Simulation summary

Task: estimate the derived from HSE06, and from the study of self-trapping (r2SCAN, with the carrier's self-interaction removed), with any spin-orbit correction result for Na2Ge2O5 (space group Pbca).
Answer: calculated conduction band minimum relative to the small hole polaron level, with any spin-orbit correction to E$_{g}$ 2.20 eV

Q: What does derived from HSE06, and from the study of self-trapping (r2SCAN+rVV10, with the carrier's self-interaction removed), with any spin-orbit correction give for NaTeOF$_{5}$ (space group P1)?
A: The calculated conduction band minimum relative to the small hole polaron level, with any spin-orbit correction to E$_{g}$ is 1.92 eV.